{"compound": "ZnSn(SO4)2", "space_group": "R-3", "method": "r2SCAN", "elastic stiffness constant C11 [GPa]": 133, "elastic stiffness constant C12 [GPa]": 57.2, "elastic stiffness constant C13 [GPa]": 47.9, "elastic stiffness constant C33 [GPa]": 85.1, "elastic stiffness constant C44 [GPa]": 32.9, "elastic stiffness constant C14 [GPa]": 4.2}
{"compound": "hexagonal Zr-Ir-Pt-Zn compound Zr3IrPt2Zn3", "space_group": "P-62m", "method": "r2SCAN", "elastic stiffness constant C11 [GPa]": 241, "elastic stiffness constant C12 [GPa]": 139, "elastic stiffness constant C13 [GPa]": 150, "elastic stiffness constant C33 [GPa]": 130, "elastic stiffness constant C44 [GPa]": 68.1}
{"compound": "monoclinic Ga-Sn-Bi compound Ga2SnBi", "space_group": "P2_1/m", "method": "r2SCAN+rVV10", "remark": "elastically unstable", "elastic stiffness constant C44 [GPa]": -1.9, "elastic stiffness constant C55 [GPa]": 15.7, "elastic stiffness constant C66 [GPa]": 10.0, "elastic stiffness constant C15 [GPa]": -3.1, "elastic stiffness constant C25 [GPa]": -5.5, "elastic stiffness constant C35 [GPa]": 1.2}
{"compound": "trigonal Pt2AuTe3 (platinum gold telluride)", "space_group": "P-3m1", "method": "r2SCAN", "elastic stiffness constant C11 [GPa]": 115, "elastic stiffness constant C12 [GPa]": 50.2, "elastic stiffness constant C13 [GPa]": 50.4, "elastic stiffness constant C33 [GPa]": 81.3, "elastic stiffness constant C44 [GPa]": 14.4, "elastic stiffness constant C14 [GPa]": 7.2}
{"compound": "C6H14N4S2", "space_group": "P-1", "method": "r2SCAN+rVV10", "elastic stiffness constant C44 [GPa]": 6.1, "elastic stiffness constant C55 [GPa]": 5.5, "elastic stiffness constant C66 [GPa]": 7.8, "elastic stiffness constant C14 [GPa]": -0.2, "elastic stiffness constant C15 [GPa]": -0.7, "elastic stiffness constant C16 [GPa]": 3.7}
{"compound": "tetragonal Ba2NdCu2NbO8", "space_group": "P4/mmm", "method": "r2SCAN", "elastic stiffness constant C11 [GPa]": 319, "elastic stiffness constant C12 [GPa]": 114, "elastic stiffness constant C13 [GPa]": 73.5, "elastic stiffness constant C33 [GPa]": 167, "elastic stiffness constant C44 [GPa]": 61.9, "elastic stiffness constant C66 [GPa]": 103}
{"compound": "monoclinic Ca2YMoO6 (calcium yttrium molybdenum oxide)", "space_group": "C2/m", "method": "r2SCAN+U", "elastic stiffness constant C46 [GPa]": -9.6}
{"compound": "monoclinic Y3Ga4Si2 (yttrium gallium silicide)", "space_group": "C2/m", "method": "r2SCAN", "elastic stiffness constant C44 [GPa]": 68.7, "elastic stiffness constant C55 [GPa]": 61.6, "elastic stiffness constant C66 [GPa]": 66.9, "elastic stiffness constant C15 [GPa]": -22.5, "elastic stiffness constant C25 [GPa]": -11.3, "elastic stiffness constant C35 [GPa]": -18.8}
{"compound": "SrCaAl2Si2", "space_group": "P-3m1", "method": "r2SCAN", "elastic stiffness constant C11 [GPa]": 151, "elastic stiffness constant C12 [GPa]": 52.7, "elastic stiffness constant C13 [GPa]": 20.3, "elastic stiffness constant C33 [GPa]": 75.8, "elastic stiffness constant C44 [GPa]": 37.7, "elastic stiffness constant C14 [GPa]": 0.2}
{"compound": "Y5SnTe4", "space_group": "I4/m", "method": "r2SCAN+rVV10", "elastic stiffness constant C11 [GPa]": 140, "elastic stiffness constant C12 [GPa]": 36.2, "elastic stiffness constant C13 [GPa]": 16.7, "elastic stiffness constant C33 [GPa]": 167, "elastic stiffness constant C44 [GPa]": 20.0, "elastic stiffness constant C66 [GPa]": 37.0}
{"compound": "MnSO3·3H2O", "space_group": "P21/c", "method": "r2SCAN+U+rVV10", "elastic stiffness constant C46 [GPa]": 1.2}
{"compound": "monoclinic MnP3O9", "space_group": "Cc", "method": "r2SCAN+U", "elastic stiffness constant C11 [GPa]": 138, "elastic stiffness constant C12 [GPa]": 26.0, "elastic stiffness constant C13 [GPa]": 13.4, "elastic stiffness constant C22 [GPa]": 116, "elastic stiffness constant C23 [GPa]": 37.2, "elastic stiffness constant C33 [GPa]": 81.7}
{"compound": "tetragonal Sc-Ag-Al compound Sc12AgAl3", "space_group": "P4/mmm", "method": "r2SCAN", "elastic stiffness constant C11 [GPa]": 100, "elastic stiffness constant C12 [GPa]": 48.3, "elastic stiffness constant C13 [GPa]": 45.6, "elastic stiffness constant C33 [GPa]": 103, "elastic stiffness constant C44 [GPa]": 43.0, "elastic stiffness constant C66 [GPa]": 48.0}
{"compound": "orthorhombic GaCrTe3 (gallium chromium telluride)", "space_group": "Pnma", "method": "r2SCAN+rVV10", "elastic stiffness constant C11 [GPa]": 40.7, "elastic stiffness constant C12 [GPa]": 17.0, "elastic stiffness constant C13 [GPa]": 21.7, "elastic stiffness constant C22 [GPa]": 84.5, "elastic stiffness constant C23 [GPa]": 11.7, "elastic stiffness constant C33 [GPa]": 38.6}
{"compound": "monoclinic Hf5ZrN6 (hafnium zirconium nitride)", "space_group": "C2/m", "method": "r2SCAN", "elastic stiffness constant C11 [GPa]": 486, "elastic stiffness constant C12 [GPa]": 155, "elastic stiffness constant C13 [GPa]": 193, "elastic stiffness constant C22 [GPa]": 487, "elastic stiffness constant C23 [GPa]": 192, "elastic stiffness constant C33 [GPa]": 449}
{"compound": "triclinic CuU3O10 (copper uranium oxide)", "space_group": "P-1", "method": "r2SCAN", "elastic stiffness constant C44 [GPa]": 53.5, "elastic stiffness constant C55 [GPa]": 63.7, "elastic stiffness constant C66 [GPa]": 64.4, "elastic stiffness constant C14 [GPa]": -15.4, "elastic stiffness constant C15 [GPa]": 11.4, "elastic stiffness constant C16 [GPa]": -22.4}
{"compound": "SrCd2P2", "space_group": "P-3m1", "method": "r2SCAN", "elastic stiffness constant C11 [GPa]": 119, "elastic stiffness constant C12 [GPa]": 36.2, "elastic stiffness constant C13 [GPa]": 31.8, "elastic stiffness constant C33 [GPa]": 97.7, "elastic stiffness constant C44 [GPa]": 33.4, "elastic stiffness constant C14 [GPa]": 2.3}
{"compound": "Ir3Se8", "space_group": "R-3", "method": "r2SCAN", "elastic stiffness constant C11 [GPa]": 175, "elastic stiffness constant C12 [GPa]": 50.9, "elastic stiffness constant C13 [GPa]": 66.5, "elastic stiffness constant C33 [GPa]": 150, "elastic stiffness constant C44 [GPa]": 81.1, "elastic stiffness constant C14 [GPa]": 17.0}
{"compound": "monoclinic Rb2(OH)Br", "space_group": "P2_1/m", "method": "r2SCAN+rVV10", "elastic stiffness constant C44 [GPa]": 18.1, "elastic stiffness constant C55 [GPa]": 6.5, "elastic stiffness constant C66 [GPa]": 4.7, "elastic stiffness constant C15 [GPa]": 2.0, "elastic stiffness constant C25 [GPa]": -2.5, "elastic stiffness constant C35 [GPa]": -3.6}
{"compound": "CdInAsS", "space_group": "R3m", "method": "r2SCAN+rVV10", "elastic stiffness constant C11 [GPa]": 98.7, "elastic stiffness constant C12 [GPa]": 45.0, "elastic stiffness constant C13 [GPa]": 38.9, "elastic stiffness constant C33 [GPa]": 103, "elastic stiffness constant C44 [GPa]": 19.0, "elastic stiffness constant C14 [GPa]": -8.6}
{"compound": "tetragonal Mg-Al-Sn compound Mg6AlSn", "space_group": "P4/mmm", "method": "r2SCAN", "elastic stiffness constant C11 [GPa]": 87.0, "elastic stiffness constant C12 [GPa]": 27.3, "elastic stiffness constant C13 [GPa]": 28.1, "elastic stiffness constant C33 [GPa]": 87.9, "elastic stiffness constant C44 [GPa]": 26.4, "elastic stiffness constant C66 [GPa]": 27.3}
{"compound": "orthorhombic Fe-Co compound Fe3Co5", "space_group": "Cmmm", "method": "r2SCAN", "elastic stiffness constant C11 [GPa]": 295, "elastic stiffness constant C12 [GPa]": 157, "elastic stiffness constant C13 [GPa]": 152, "elastic stiffness constant C22 [GPa]": 367, "elastic stiffness constant C23 [GPa]": 71.4, "elastic stiffness constant C33 [GPa]": 372}
{"compound": "monoclinic CsS2O4", "space_group": "P2_1/c", "method": "r2SCAN", "elastic stiffness constant C11 [GPa]": 28.7, "elastic stiffness constant C12 [GPa]": 8.8, "elastic stiffness constant C13 [GPa]": 9.5, "elastic stiffness constant C22 [GPa]": 20.9, "elastic stiffness constant C23 [GPa]": 5.4, "elastic stiffness constant C33 [GPa]": 26.2}
{"compound": "Ta9VO25", "space_group": "I-4", "method": "r2SCAN", "elastic stiffness constant C11 [GPa]": 316, "elastic stiffness constant C12 [GPa]": 95.7, "elastic stiffness constant C13 [GPa]": 123, "elastic stiffness constant C33 [GPa]": 369, "elastic stiffness constant C44 [GPa]": 55.4, "elastic stiffness constant C66 [GPa]": 135}